Computed values

[r²SCAN+U] cubic CrF6Y (Fm-3m): total spin moment = 0.00 μB/formula unit
[r2SCAN] tetragonal CrHf5Sb2 (I4/mcm): magnetic moment per formula unit = 0.00 μB
[r²SCAN+rVV10] rhombohedral Ag2Br6Mo (R-3): total spin moment = 2.00 μB/formula unit
[r²SCAN+rVV10] LaNiI (P-3m1): net magnetic moment = 0.00 μB/formula unit
[HSE06] rhombohedral MoO6Y3 (R-3): net moment = 0.00 μB/formula unit
[PBEsol] tetragonal MoSc2 (I4/mmm): magnetic moment = 0.00 μB per formula unit
[PBE] tetragonal LaRu2Si2 (I4/mmm): net magnetic moment per formula unit = 0.00 μB
[LAK] hexagonal HfV (P-6m2) (remark: another spin order may be lower): total spin moment = 1.37 μB/formula unit
[WC] cubic CdMn4Nb (F-43m) (remark: another spin order may be lower): total spin moment per formula unit = 7.89 μB
[r2SCAN] tetragonal Hf2Ir5Pd (P4/mmm): magnetic moment = 0.00 μB/formula unit
[r2SCAN] orthorhombic GePt2Ti (Imm2): net magnetic moment = 0.00 μB per formula unit
[HSE06] tetragonal BaMn2P2 (I4/mmm) (remark: in its own antiferromagnetic order): magnetic moment = 0.00 μB per formula unit